Calculated properties

r2SCAN meta-GGA run on Ag2 Hf1 S6 Sc2 in P-31m, no. 162 finished: heat capacity C_v at 50 K = 77 J/(mol K), heat capacity C_v at 100 K = 154 J/(mol K), heat capacity C_v at 200 K = 229 J/(mol K), heat capacity C_v at 298 K = 252 J/(mol K), heat capacity C_v at 600 K = 268 J/(mol K), heat capacity C_v at 1000 K = 272 J/(mol K)
r2SCAN meta-GGA run on ScFe6Sn6 in P6/mmm finished: heat capacity C_v at 50 K = 91 J/(mol K), heat capacity C_v at 100 K = 212 J/(mol K), heat capacity C_v at 200 K = 289 J/(mol K), heat capacity C_v at 298 K = 307 J/(mol K), heat capacity C_v at 600 K = 320 J/(mol K), heat capacity C_v at 1000 K = 322 J/(mol K)
r2SCAN meta-GGA run on rock-salt HoSe in Fm-3m finished: heat capacity C_v at 50 K = 22.2 J/(mol K), heat capacity C_v at 100 K = 37.6 J/(mol K), heat capacity C_v at 200 K = 46.2 J/(mol K), heat capacity C_v at 298 K = 48.2 J/(mol K), heat capacity C_v at 600 K = 49.4 J/(mol K), heat capacity C_v at 1000 K = 49.8 J/(mol K)
r2SCAN meta-GGA run on Li7 Nb1 O6 in R3, no. 146 finished: heat capacity C_v at 50 K = 14 J/(mol K), heat capacity C_v at 100 K = 66 J/(mol K), heat capacity C_v at 200 K = 182 J/(mol K), heat capacity C_v at 298 K = 249 J/(mol K), heat capacity C_v at 600 K = 318 J/(mol K), heat capacity C_v at 1000 K = 337 J/(mol K)
r2SCAN meta-GGA run on Zn2GeSiAs4 in I-4 finished: heat capacity C_v at 50 K = 52.0 J/(mol K), heat capacity C_v at 100 K = 112.0 J/(mol K), heat capacity C_v at 200 K = 165.6 J/(mol K), heat capacity C_v at 298 K = 182.4 J/(mol K), heat capacity C_v at 600 K = 195.2 J/(mol K), heat capacity C_v at 1000 K = 197.6 J/(mol K)
r2SCAN meta-GGA run on Ba2 Cu1 O6 Ta1 in Fm-3m, no. 225 finished: heat capacity C_v at 50 K = 36 J/(mol K), heat capacity C_v at 100 K = 96 J/(mol K), heat capacity C_v at 200 K = 172 J/(mol K), heat capacity C_v at 298 K = 206 J/(mol K), heat capacity C_v at 600 K = 237 J/(mol K), heat capacity C_v at 1000 K = 245 J/(mol K)
r2SCAN+rVV10 run on Ag2 Cs1 I3 in Pnma, no. 62 finished: heat capacity C_v at 50 K = 108.0 J/(mol K), heat capacity C_v at 100 K = 136.2 J/(mol K), heat capacity C_v at 200 K = 145.8 J/(mol K), heat capacity C_v at 298 K = 148.2 J/(mol K), heat capacity C_v at 600 K = 149.4 J/(mol K), heat capacity C_v at 1000 K = 149.4 J/(mol K)
r2SCAN+U run on Ba1 Ca1 O9 P2 V1 in P2_1/c, no. 14 finished: heat capacity C_v at 50 K = 43 J/(mol K), heat capacity C_v at 100 K = 108 J/(mol K), heat capacity C_v at 200 K = 189 J/(mol K), heat capacity C_v at 298 K = 238 J/(mol K), heat capacity C_v at 600 K = 307 J/(mol K), heat capacity C_v at 1000 K = 332 J/(mol K)
r2SCAN meta-GGA run on A-type yttrium sesquioxide (Y2O3) finished: heat capacity C_v at 50 K = 15.0 J/(mol K), heat capacity C_v at 100 K = 43.5 J/(mol K), heat capacity C_v at 200 K = 82.0 J/(mol K), heat capacity C_v at 298 K = 100.5 J/(mol K), heat capacity C_v at 600 K = 117.5 J/(mol K), heat capacity C_v at 1000 K = 122.0 J/(mol K) [experimental value: Y2O3 (Ia-3): heat capacity = 103.1 J/(mol K)]
r2SCAN+rVV10 run on As2 Sr2 Zn1 in Ibam, no. 72 finished: heat capacity C_v at 50 K = 50.5 J/(mol K), heat capacity C_v at 100 K = 94.0 J/(mol K), heat capacity C_v at 200 K = 115.5 J/(mol K), heat capacity C_v at 298 K = 120.5 J/(mol K), heat capacity C_v at 600 K = 123.5 J/(mol K), heat capacity C_v at 1000 K = 124.5 J/(mol K)
r2SCAN meta-GGA run on Y3SbO7 in Cmcm finished: heat capacity C_v at 50 K = 31 J/(mol K), heat capacity C_v at 100 K = 88 J/(mol K), heat capacity C_v at 200 K = 170 J/(mol K), heat capacity C_v at 298 K = 213 J/(mol K), heat capacity C_v at 600 K = 255 J/(mol K), heat capacity C_v at 1000 K = 267 J/(mol K)
r2SCAN meta-GGA run on neodymium heptatantalate (NdTa7O19) in P-6c2, no. 188 finished: heat capacity C_v at 50 K = 81 J/(mol K), heat capacity C_v at 100 K = 211 J/(mol K), heat capacity C_v at 200 K = 400 J/(mol K), heat capacity C_v at 298 K = 502 J/(mol K), heat capacity C_v at 600 K = 618 J/(mol K), heat capacity C_v at 1000 K = 651 J/(mol K)
r2SCAN meta-GGA run on Ba1 Ga2 O3 S1 in Imm2, no. 44 finished: heat capacity C_v at 50 K = 37.1 J/(mol K), heat capacity C_v at 100 K = 76.3 J/(mol K), heat capacity C_v at 200 K = 120.4 J/(mol K), heat capacity C_v at 298 K = 142.1 J/(mol K), heat capacity C_v at 600 K = 164.5 J/(mol K), heat capacity C_v at 1000 K = 170.8 J/(mol K)
r2SCAN meta-GGA run on Al1 C1 O1 Y1 in P6_3mc, no. 186 finished: heat capacity C_v at 50 K = 7.6 J/(mol K), heat capacity C_v at 100 K = 25.2 J/(mol K), heat capacity C_v at 200 K = 57.2 J/(mol K), heat capacity C_v at 298 K = 74.4 J/(mol K), heat capacity C_v at 600 K = 92.0 J/(mol K), heat capacity C_v at 1000 K = 96.8 J/(mol K)
r2SCAN meta-GGA run on MgGeAs2 in I-42d finished: heat capacity C_v at 50 K = 26.4 J/(mol K), heat capacity C_v at 100 K = 56.4 J/(mol K), heat capacity C_v at 200 K = 83.6 J/(mol K), heat capacity C_v at 298 K = 92.0 J/(mol K), heat capacity C_v at 600 K = 97.6 J/(mol K), heat capacity C_v at 1000 K = 99.2 J/(mol K)
r2SCAN+U run on Ca1 O6 Si2 V1 in C2/c, no. 15 finished: heat capacity C_v at 50 K = 16 J/(mol K), heat capacity C_v at 100 K = 58 J/(mol K), heat capacity C_v at 200 K = 127 J/(mol K), heat capacity C_v at 298 K = 167 J/(mol K), heat capacity C_v at 600 K = 219 J/(mol K), heat capacity C_v at 1000 K = 237 J/(mol K)
r2SCAN meta-GGA run on LiAlB2O5 in C2/c finished: heat capacity C_v at 50 K = 17.1 J/(mol K), heat capacity C_v at 100 K = 47.7 J/(mol K), heat capacity C_v at 200 K = 96.3 J/(mol K), heat capacity C_v at 298 K = 129.6 J/(mol K), heat capacity C_v at 600 K = 182.7 J/(mol K), heat capacity C_v at 1000 K = 206.1 J/(mol K)
r2SCAN meta-GGA run on Hf1 Mg2 N4 Zr1 in P2/m, no. 10 finished: heat capacity C_v at 50 K = 16.0 J/(mol K), heat capacity C_v at 100 K = 52.8 J/(mol K), heat capacity C_v at 200 K = 116.8 J/(mol K), heat capacity C_v at 298 K = 152.0 J/(mol K), heat capacity C_v at 600 K = 184.8 J/(mol K), heat capacity C_v at 1000 K = 194.4 J/(mol K)
r2SCAN meta-GGA run on Sc2CO in R-3m finished: heat capacity C_v at 50 K = 4.0 J/(mol K), heat capacity C_v at 100 K = 24.8 J/(mol K), heat capacity C_v at 200 K = 60.4 J/(mol K), heat capacity C_v at 298 K = 77.6 J/(mol K), heat capacity C_v at 600 K = 93.2 J/(mol K), heat capacity C_v at 1000 K = 97.2 J/(mol K)
r2SCAN+rVV10 run on Pb2 Se5 in P1, no. 1 finished: heat capacity C_v at 50 K = 100.8 J/(mol K), heat capacity C_v at 100 K = 143.5 J/(mol K), heat capacity C_v at 200 K = 164.5 J/(mol K), heat capacity C_v at 298 K = 170.1 J/(mol K), heat capacity C_v at 600 K = 173.6 J/(mol K), heat capacity C_v at 1000 K = 174.3 J/(mol K)
r2SCAN meta-GGA run on ThIr3B2 in P6/mmm finished: heat capacity C_v at 50 K = 49.8 J/(mol K), heat capacity C_v at 100 K = 84.6 J/(mol K), heat capacity C_v at 200 K = 117.0 J/(mol K), heat capacity C_v at 298 K = 131.4 J/(mol K), heat capacity C_v at 600 K = 144.6 J/(mol K), heat capacity C_v at 1000 K = 147.6 J/(mol K)
r2SCAN meta-GGA run on β-ruthenium tetraphosphide (RuP4) in P-1, no. 2 finished: heat capacity C_v at 50 K = 7.5 J/(mol K), heat capacity C_v at 100 K = 35.0 J/(mol K), heat capacity C_v at 200 K = 80.0 J/(mol K), heat capacity C_v at 298 K = 100.5 J/(mol K), heat capacity C_v at 600 K = 118.0 J/(mol K), heat capacity C_v at 1000 K = 122.0 J/(mol K)
r2SCAN+rVV10 run on Ba2 Cs3 Se6 U1 in C2/m, no. 12 finished: heat capacity C_v at 50 K = 168 J/(mol K), heat capacity C_v at 100 K = 251 J/(mol K), heat capacity C_v at 200 K = 286 J/(mol K), heat capacity C_v at 298 K = 293 J/(mol K), heat capacity C_v at 600 K = 298 J/(mol K), heat capacity C_v at 1000 K = 299 J/(mol K)
r2SCAN+U run on Co1 O9 Se3 Sr2 in P-1, no. 2 finished: heat capacity C_v at 50 K = 72 J/(mol K), heat capacity C_v at 100 K = 156 J/(mol K), heat capacity C_v at 200 K = 246 J/(mol K), heat capacity C_v at 298 K = 294 J/(mol K), heat capacity C_v at 600 K = 346 J/(mol K), heat capacity C_v at 1000 K = 363 J/(mol K)